Calculated properties

[r2SCAN+rVV10] ClHSZr (space group No. 160): computed band gap = 2.43 eV